Within r2SCAN with HSE06 band edges, the La(Ca) defect in rhombohedral CaCN2 (R-3m, rhombohedral) (growth conditions giving the lowest defect formation energy) (remark: further charges may be stable) is found to have an E_form (EF at midgap) of 0.05 eV.

rhombohedral GaSbO3 (R-3, rhombohedral) was studied in r2SCAN+rVV10, where its high-frequency edge of the phonon DOS equals 759 cm^-1, its mean vibrational frequency equals 357 cm^-1, its Debye temperature from the mean phonon frequency equals 685 K, its largest gap in the vibrational density of states (VDOS) equals 17 cm^-1, its zero-point energy correction equals 66.4 meV atom⁻¹ and its heat capacity per unit mass at constant volume and 298 K equals 0.398 kJ/(kg K).

Within r2SCAN, orthorhombic BaInSi (Imma, orthorhombic) is found to have a mean imaginary part of the interband dielectric function from 800 to 2500 nm of 21.

Within r2SCAN, monoclinic CaZn11Ga (C2/m, monoclinic) is found to have a L* of 90, a CIE a* of -1, a CIELAB b* of 0.00 and a CIELAB chroma C* of 1.

C15 LaPt2 (Fd-3m) was studied in r2SCAN, where its Tc using a Morel–Anderson pseudopotential μ* of 0.10 equals 0.00 K and its Tc using a Morel–Anderson pseudopotential μ* of 0.16 equals 0.00 K.

Within PBEsol, GeTiO4 (Cc) (remark: without LO-TO splitting) is found to have a highest-frequency Γ mode without LO–TO splitting of 1003 cm^-1.

Within r2SCAN+rVV10, orthorhombic K3CuO2F2 (Cmcm, orthorhombic) is found to have a ΔEf of -2.04 eV per atom.

The Sb(Ni) (q = 0) defect in tetragonal LaNiSb2 (P4/nmm, tetragonal) (supercell size: 32 atoms, reference: pure elements) was studied in PET-OMat-S (machine-learned potential), where its defect formation enthalpy ΔHf equals 2.03 eV.

The Au(Ge) defect in zinc blende Ge0.5Si0.5 (F-43m, cubic) (growth conditions giving the lowest defect formation energy) was studied in r2SCAN with HSE06 band edges (remark: further charges may be stable), where its E_form (EF at midgap) equals 1.36 eV.

Within r2SCAN, orthorhombic Mg2Ni3Si5 (Cmc2_1, orthorhombic) is found to have a Ni–Si nearest-neighbor distance of 2.26 angstrom and a Mg–Ni nearest-neighbor distance of 2.50 angstrom.

trigonal PbBiPuO6 (P-31c, trigonal) was studied in r2SCAN+U, where its electric field gradient Vzz at O equals -4.66 ×10²¹ V/m², its EFG asymmetry parameter η at the O site equals 0.70, its O quadrupolar coupling constant CQ (absolute value) equals 2.89 MHz and its highest nuclear quadrupole resonance frequency of oxygen equals 0.803 MHz.

Within r2SCAN+rVV10, triclinic C11H17N5S2 (P-1, triclinic) is found to have a pressure coefficient of the band gap dE_g/dP of -31.9 meV/GPa, a calculated V(dE_g/dV) of 0.38 eV, a calculated volume deformation potential of the minimum direct band gap of 0.22 eV and a bulk modulus of 11.9 GPa.